PdZnLa2O6 (#14), conduction electrons
functional: r²SCAN + spin-orbit coupling
highest power factor normalised by the relaxation time at 300 K: 15 ×10¹⁰ W/(m K² s)
highest power factor normalised by the relaxation time at 600 K: 37 ×10¹⁰ W/(m K² s)
highest power factor normalised by the relaxation time at 900 K: 50 ×10¹⁰ W/(m K² s)

Nd4O4Se3 (#38), free holes
functional: r²SCAN + spin-orbit coupling
highest power factor normalised by the relaxation time at 300 K: 48 ×10¹⁰ W/(m K² s)
highest power factor normalised by the relaxation time at 600 K: 85 ×10¹⁰ W/(m K² s)
highest power factor normalised by the relaxation time at 900 K: 100 ×10¹⁰ W/(m K² s)